First-principles data

Q: What does DFT (r2SCAN) give for Sr<sub>3</sub>NpO<sub>6</sub> [R-3]?
A: The total magnetic moment per atom is 0.0 Bohr magnetons per atom.

Task: estimate the DFT (r2SCAN) result for DyFe2Co9 [P4/mbm] (remark: 4f moments left out).
Answer: total magnetic moment per atom 1.8 Bohr magnetons per atom

Q: What does DFT (r2SCAN) give for AuSi<sub>15</sub>C<sub>16</sub> [I-43m]?
A: The total magnetic moment per atom is 0.0 Bohr magnetons per atom.

Task: estimate the DFT (r2SCAN) result for ZnIrAsO6 [P-31c].
Answer: total magnetic moment per atom 0.0 Bohr magnetons per atom

Q: What does DFT (PBEsol) give for Cu<sub>2</sub>CoCrO<sub>4</sub> [C2/m] ((001) biaxial strain, ε = +1.2%)?
A: The total magnetic moment per atom is 0.0 Bohr magnetons per atom.

Q: What does DFT (PBEsol) give for Co<sub>2</sub>AgAl<sub>4</sub> [R-3m] (ferromagnetic)?
A: The total magnetic moment per atom is 0.2 Bohr magnetons per atom.

Q: What does DFT (r2SCAN) give for barite (barium sulphate)?
A: The total magnetic moment per atom is 0.0 Bohr magnetons per atom.

Q: What does r2SCAN+U+rVV10 give for MnSn<sub>5</sub>Br<sub>12</sub> [C2/m]?
A: The total magnetic moment per atom is 0.3 Bohr magnetons per atom.